Calculated properties

At the MACE-MPA-0+D3(BJ) (machine-learned potential) level, H2CdO2 in P-3m1 shows a unit cell volume (5 atoms) of 50.52 Å³. At the PET-OMAD-S (machine-learned potential) level, NbSiC2 in P63mc shows a conventional cell volume (8 atoms) of 97.56 Å³. According to PET-OMAD-S (machine-learned potential), WSi2 in Fm-3m has a volume of the unit cell (Z = 4) of 197.9 Å³. At the PBEsol level, BaPb3Al2Bi2O12 in I4mm shows a volume of the conventional unit cell (Z = 2) of 530.1 Å³. At the MACE-MPA-0+D3(BJ) (machine-learned potential) level, Sn4S5Se3 in P3m1 shows a unit cell volume of 282.2 Å³, a number of formula units Z of 1 and a volume per atom of 23.51 Å³. According to PBEsol, AuGaS2 in P3m1 (remark: doubtful) has a volume of the conventional unit cell of 86.28 Å³ and a number of atoms in the cell of 4. According to r2SCAN, CaCu12 in I4/mmm has a unit cell volume (Z = 2) of 337.5 Å³. At the r2SCAN level, karrooite (magnesium dititanate) in Cmcm shows a conventional cell volume (32 atoms) of 362.2 Å³. According to TM, Li2TaBiO6 in R3 has a cell volume (hexagonal axes) of 330.7 Å³ and a number of atoms in the cell of 30. At the HSE06 level, InAsS4 in I-4 shows a cell volume of 325.2 Å³ and a number of formula units Z of 2. According to r2SCAN+D3(BJ), LiMg3Zn6Al2 in R3m has a cell volume V (hexagonal axes) of 575.8 Å³ and a number of formula units Z of 3. At the vdW-DF-cx level, MoSSe in P-6m2 shows a conventional cell volume (6 atoms) of 112.5 Å³ and a volume per atom of 18.74 Å³. At the r2SCAN level, HfZrO4 in P-4m2 shows a cell volume V (6 atoms) of 66.72 Å³. At the r2SCAN-L level, spinel zinc thiochromite shows a conventional cell volume (56 atoms) of 999.0 Å³. According to PBEsol, wolframite-type MnMoO4 in P2/c has a volume of the conventional unit cell (Z = 2) of 130.4 Å³ and a volume per atom of 10.86 Å³. At the r2SCAN level, BaCrO4 in I41/a shows a conventional cell volume (Z = 4) of 377.4 Å³. According to PET-OMat-S (machine-learned potential), W2Mo3 in C2/m has a volume of the conventional unit cell of 159.4 Å³, a number of formula units Z of 2 and a volume per atom of 15.94 Å³. At the r2SCAN level, alpha-PbO2-type stannic oxide shows a unit cell volume of 142.3 Å³ and a number of atoms in the cell of 12. At the PET-OMat-S (machine-learned potential) level, Ta4Zr3TiSi4 in C2/m shows a unit cell volume of 414.1 Å³ and a number of atoms in the cell of 24. At the rigid-ion Morse (force field) level, Mg2Co3O5 in I-4m2 shows a cell volume V of 241.1 Å³ and a number of atoms in the cell of 20. According to PBE, MgSn2Pb2Se3Te2 in Cm has a unit cell volume of 596.0 Å³ and a number of formula units Z of 2. According to MS1, KMgAuSe2 in P2/c has a volume of the unit cell (Z = 2) of 283.4 Å³. According to rMS-RPBEl, Sr2HfMoO6 in Fm-3m has a unit cell volume (40 atoms) of 539.8 Å³. At the SevenNet-l3i5 (machine-learned potential) level, ZrPb3 in I4/mmm shows a volume of the conventional unit cell (Z = 2) of 219.8 Å³. According to HSE06, Ni2PdCu3P6 in R-3 has a conventional cell volume (hexagonal axes) of 505.3 Å³ and a number of formula units Z of 3. According to SevenNet-l3i5 (machine-learned potential), GeSi3O8 in C2/m has a unit cell volume of 201.4 Å³ and a number of formula units Z of 2. At the r2SCAN0 level, orthorhombic lanthanum rhodate shows a unit cell volume (Z = 4) of 245.6 Å³. According to r2SCAN, BaMg2SnGe in I4mm has a volume of the conventional unit cell of 271.0 Å³, a number of formula units Z of 2 and a volume per atom of 27.10 Å³. According to LDA, MoCu in P4/nmm has a volume of the unit cell of 53.17 Å³, a number of atoms in the cell of 4 and a volume per atom of 13.29 Å³. At the PET-OMat-S (machine-learned potential) level, Hf6BSn2 in P-62m shows a cell volume V (Z = 1) of 181.9 Å³. At the r2SCAN+rVV10 level, Hf2TiN4 in Fd-3m shows a cell volume (56 atoms) of 695.0 Å³. At the r2SCAN level, Ca5Rh6Ge6 in Im-3m shows a unit cell volume (34 atoms) of 648.7 Å³.